Compound & Symmetry & System & Method & Remark & Result \\
\hline
C$_{24}$H$_{12}$Cl$_4$O$_8$S$_8$ & No. 12 & - & r2SCAN+rVV10 & - & ΔH$_f$ -0.18 eV atom⁻¹ \\
ilmenite-type TlSbO$_3$ & No. 148 & conduction electrons & HSE06 + SOC & - & S (300 K, doping 1e+18 cm⁻³) -628 μV K⁻¹; S (300 K, doping 1e+19 cm⁻³) -429 μV K⁻¹; S (300 K, doping 1e+20 cm⁻³) -232 μV K⁻¹; S (300 K, doping 1e+21 cm⁻³) -63 μV K⁻¹ \\
Th-Bi compound ThBi & No. 129 & - & optB86b-vdW & - & net magnetization 0.00 μB/atom \\
wurtzite AlN & P63mc & S on N's site next to a vacancy of Al & r2SCAN & S_N–v_Al can rearrange into a lower defect & trap level E$_t$ − E$_v$ (0/+1) 1.07 eV; trap level E$_t$ − E$_v$ (-1/0) 1.50 eV; trap level E$_t$ − E$_v$ (-2/-1) 1.97 eV \\
Hf3AlCN & P-3m1 & neutral Hf vacancy (next to 6 N), 48-atom cell, from the pure elements & MACE-MPA-0 (machine-learned potential) & - & ΔE$_f$ 3.00 eV \\
magnesium aluminum titanium oxide (MgAl$_2$TiO$_6$) & No. 146 & - & PBEsol & - & bulk modulus B 207 GPa \\
molybdenum gallium germanide (Mo$_6$GaGe) & No. 200 & - & r2SCAN & - & Ge 4s orbital occupancy per atom 1.2; centre of gravity of the occupied Ge 4s states with respect to the Fermi energy -10.27 eV; Ge 4p orbital occupancy per atom 2.8; centre of gravity of the occupied Ge 4p states with respect to the Fermi energy -4.39 eV \\
magnesium chromium vanadium sulfide (Mg$_2$Cr$_3$VS$_8$) & No. 166 & at 300 kelvin & r2SCAN & - & cubic anharmonic force as a percentage of the harmonic force at classical thermal displacements 17; 100 × τ$_{4ph}$⁻¹/τ$_{total}$⁻¹ for heat-carrying modes 5; coherence contribution to lattice thermal conductivity in percent 4 \\